DFT results

[GGA-PBE] pyrite-type rhodium ditelluride: conventional cell volume (Z = 4) = 278.2 Å³
[GGA-PBEsol] Pb₃SeTe₂ in Immm, No. 71: cell volume (12 atoms) = 380.9 Å³
[LDA] A15 PtTa₃: unit cell volume (Z = 2) = 132.3 Å³
[PET-OMat-S (machine-learned potential)] Al₃PdZr₂ in R3̄m, No. 166: unit-cell volume (hexagonal axes) = 315.2 Å³, number of formula units Z = 3
[MACE-MPA-0 (machine-learned potential)] GaHf₄C₃ in P6₃/mmc, No. 194: volume of the unit cell = 230.9 Å³, number of atoms in the cell = 16, volume per atom = 14.43 Å³
[r²SCAN] TaSc₂Ca₃N₆ in C2/m, No. 12: cell volume = 303.4 Å³, number of formula units Z = 2, volume per atom = 12.64 Å³
[rigid-ion Morse (force field)] baddeleyite (zirconium oxide): unit-cell volume (12 atoms) = 141.6 Å³, volume per atom = 11.80 Å³
[GGA-PBE] strontium digermanide (SrGe₂) in P6/mmm, No. 191: cell volume (Z = 1) = 81.57 Å³, volume per atom = 27.19 Å³